[HSE06 hybrid DFT] barium iron tantalate [P4/mmm] (remark: not the ground state): total spin moment = 5.0 μB per formula unit
[r2SCAN meta-GGA] Li2MgCl4 [Fd-3m]: total spin moment = 0.00 μB per formula unit
[DFT (PBEsol)] Pt₅TlAs [P4/mmm]: total spin moment = 0.00 μB per formula unit
[DFT (PBEsol)] CeZn5 [P6/mmm] (remark: other calculations of this phase find no net moment): total spin moment = 0.5 μB per formula unit
[r2SCAN+rVV10] cadmium(II) iodate [Cmc2₁]: total spin moment = 0.00 μB per formula unit
[r2SCAN+rVV10] Li₄BeN₂ [R3̄m]: total spin moment = 0.00 μB per formula unit
[r2SCAN+rVV10] LaBiO2 [P-3]: total spin moment = 0.00 μB per formula unit
[r2SCAN+rVV10] Ag3BiSe4 [I-42m]: total spin moment = 0.00 μB per formula unit
[r2SCAN meta-GGA] KTl3Ca4F12 [Pm]: total spin moment = 0.00 μB per formula unit
[r2SCAN meta-GGA] Cr₃Ga₄ [C2/m]: total spin moment = 0.00 μB per formula unit
[r2SCAN+U] SrPrVO4 [I4mm] (remark: 4f moments left out): total spin moment = 0.00 μB per formula unit
[r2SCAN meta-GGA] PtAl₄Ge₅ [Pmma]: total spin moment = 0.00 μB per formula unit
[HSE06 hybrid DFT] AcCu₈In₇O₁₆ [P2/m]: total spin moment = 0.00 μB per formula unit
[r2SCAN meta-GGA] Ti₂Nb₄O [C2/m]: total spin moment = 0.00 μB per formula unit
[r2SCAN+rVV10] Zn₂GeSe₄ [I4̄2m]: total spin moment = 0.00 μB per formula unit
[r2SCAN+U] Na₃Pu₂F₈ [Cmmm]: total spin moment = 11.00 μB per formula unit
[r2SCAN+rVV10] NaAlSnP₂ [P3m1]: total spin moment = 0.00 μB per formula unit
[r2SCAN+U] FeGeSbO6 [P42nm]: total spin moment = 0.00 μB per formula unit
[r2SCAN meta-GGA] NaMnHfS₃ [P2₁/m]: total spin moment = 0.00 μB per formula unit
[HSE06 hybrid DFT] FePdCu₂ [P4mm] (remark: another spin order may be lower): total spin moment = 3.46 μB per formula unit
[r2SCAN meta-GGA] FeRu₈ [I4/mmm]: total spin moment = 2.98 μB per formula unit
[r2SCAN+rVV10] TbLu3Br6 [P2/m] (remark: 4f moments left out): total spin moment = 0.00 μB per formula unit
[r2SCAN+rVV10] CsCrNpS₄ [P1̄]: total spin moment = 6.00 μB per formula unit
[r2SCAN+rVV10] PdTe₄Se₃ [R3̄m]: total spin moment = 0.00 μB per formula unit
[HSE06 hybrid DFT] Rb₄ZnP₂ [R3̄m]: total spin moment = 0.00 μB per formula unit
[r2SCAN meta-GGA] Cs₂Sn₂Se₂S₃ [P4̄3m]: total spin moment = 0.00 μB per formula unit
[r2SCAN+rVV10] Rb₃TlCl₄ [R3̄m]: total spin moment = 0.00 μB per formula unit
[DFT-LDA] V₂Si₃C₃Sn₂ [P3m1] (remark: another spin order may be lower): total spin moment = 3.79 μB per formula unit
[r2SCAN+rVV10] TlSe-type TlInS2 [I4/mcm]: total spin moment = 0.00 μB per formula unit
[r2SCAN meta-GGA] Th₂Pt₂In [Cmmm]: total spin moment = 0.00 μB per formula unit
[r2SCAN meta-GGA] NaLa₂MnS₅ [I4/mcm]: total spin moment = 4.00 μB per formula unit
[r2SCAN meta-GGA] Ba2SrFeO6 [I4/m] (remark: doubtful; another spin order may be lower): total spin moment = 4.0 μB per formula unit